Computed values

Pb2ZrTiO6 in No. 99
functional: DFT-r2SCAN
conventional cell volume: 137.7 Å³
number of atoms in the cell: 10

SrCa in No. 187
functional: DFT-PBE
unit cell volume: 97.16 Å³
number of atoms in the cell: 2

CsAuS2 in No. 127
functional: DFT-r2SCAN
volume of the conventional unit cell (Z = 2): 236.6 Å³
volume per atom: 29.57 Å³

CaPbTi2O6 in No. 38
functional: DFT-r2SCAN
volume of the unit cell (20 atoms): 254.8 Å³

B2 AlNi in No. 221
functional: DFT-PBEsol
conventional cell volume: 23.46 Å³
number of formula units Z: 1

Gd3Ag2Al7 in R-3m
functional: PBE+U
unit cell volume (hexagonal axes): 717.8 Å³
number of atoms in the cell: 36

Zn4Sn4SbP7 in P1
functional: DFT-r2SCAN
unit cell volume: 377.1 Å³
number of formula units Z: 1

Mg2LaSi2 in No. 123
functional: DFT (LDA)
unit cell volume: 102.9 Å³
number of atoms in the cell: 5

YSc4N5 in No. 139
functional: DFT-PBEsol
unit cell volume: 236.7 Å³
number of formula units Z: 2

Cs2ThCl4IBr in No. 8
functional: DFT-PBEsol
volume of the conventional unit cell (Z = 2): 658.1 Å³
volume per atom: 36.56 Å³

Na10Ni7Al12O36 in C2/m
functional: DFT-r2SCAN
unit cell volume: 1308 Å³
number of atoms in the cell: 130
volume per atom: 10.06 Å³

Ti4CoNiAl5 in No. 6
functional: rVV10
cell volume: 171.1 Å³
number of atoms in the cell: 11